Computed values

triclinic Fe5 Ga1 Ge1 S16 Zn5 in P1 was studied in DFT-r2SCAN (remark: the magnetic order is undecided), where its net moment equals 5.00 μB/formula unit.

Within DFT-PBEsol, cubic La1 O6 Os1 Ra2 in Fm-3m (remark: not the ground state) is found to have a magnetic moment of 2.83 μB/formula unit.

MnPa2O6 in C2/c was studied in r2SCAN+U, where its total spin moment equals 0.00 μB/formula unit.

Within DFT-PBEsol, GdOCl in P4/nmm (remark: other calculations of this phase find no net moment) is found to have a magnetic moment of 7.00 μB/formula unit.

Pb3Gd2Zr3O12 in Im-3m was studied in DFT-r2SCAN (remark: the magnetic order is undecided), where its magnetic moment equals 0.00 μB per formula unit.

MoTeS4 in P2/m was studied in optB88-vdW (remark: another spin order may be lower), where its net magnetic moment equals 1.96 μB/formula unit.

Within r2SCAN+U+rVV10, monoclinic H2 O5 V2 in C2/m is found to have a net magnetic moment per formula unit of 2.00 μB.

RbK3Ru2O8 in P-3m1 was studied in DFT-r2SCAN, where its magnetic moment equals 0.00 μB per formula unit.